r²SCAN predicts that Y2Ni3Si5 (No. 72) has a shear elastic modulus of 84 GPa and a Young modulus of 211 GPa.

r²SCAN predicts that NiRhPt (No. 8) has a bulk modulus K of 237 GPa.

r2SCAN + spin-orbit coupling predicts that mixed-valence perovskite CsAuBr3 (remark: The undoped crystal's own electrons and holes change the coefficient by 10 μV/K or more up to 10¹⁹ per cm³ at 600 K and up to 10¹⁹ at 900 K, and the second set's often at heavier doping and lower temperature too. Those values hang on the gap, and on giving electrons and holes the same relaxation time. r2SCAN usually makes a gap too narrow. HSE06 gives these bands a gap of 0.72 eV) has an intrinsic a-axis thermopower at 300 K of -56 μV/K, an intrinsic a-axis thermopower at 600 K of -36 μV/K, an intrinsic a-axis thermopower at 900 K of -25 μV/K, a Seebeck tensor component Scc at 300 K without doping of 844 μV/K, a Seebeck tensor component Scc at 600 K without doping of 515 μV/K and a Seebeck tensor component Scc at 900 K without doping of 395 μV/K.

HSE predicts that TlPdF4 (C2/c) has a calculated direct gap Eg^dir of 1.86 eV.